{"formula": "K₂Cu₃US₅", "sg": "No. 63", "xc": "r²SCAN", "constant-volume heat capacity at 50 K [J/(mol K)]": 87, "constant-volume heat capacity at 100 K [J/(mol K)]": 174, "constant-volume heat capacity at 200 K [J/(mol K)]": 240, "constant-volume heat capacity at 298 K [J/(mol K)]": 257, "constant-volume heat capacity at 600 K [J/(mol K)]": 270, "constant-volume heat capacity at 1000 K [J/(mol K)]": 273}
{"formula": "Er3Cu3Sb4", "sg": "I-43d", "xc": "r²SCAN", "constant-volume heat capacity at 50 K [J/(mol K)]": 104, "constant-volume heat capacity at 100 K [J/(mol K)]": 189, "constant-volume heat capacity at 200 K [J/(mol K)]": 231, "constant-volume heat capacity at 298 K [J/(mol K)]": 241, "constant-volume heat capacity at 600 K [J/(mol K)]": 247, "constant-volume heat capacity at 1000 K [J/(mol K)]": 249}
{"formula": "Ni2IrPd", "sg": "Pmmm", "xc": "r²SCAN", "hull distance [meV/atom]": 72, "E_coh [eV/atom]": 5.08, "D(EF) [per eV per atom]": 0.91, "Sommerfeld constant without mass enhancement [mJ/(mol K²)]": 8.56, "density [g/cm³]": 13.63, "heat of formation with spin-orbit effects included [eV/atom]": 0.043}
{"formula": "SrAg₅Zn₇", "sg": "No. 44", "xc": "r²SCAN", "hull distance [meV/atom]": 99, "E_coh [eV/atom]": 2.10, "D(EF) [per eV per atom]": 0.39, "Sommerfeld constant without mass enhancement [mJ/(mol K²)]": 11.8, "density [g/cm³]": 7.79}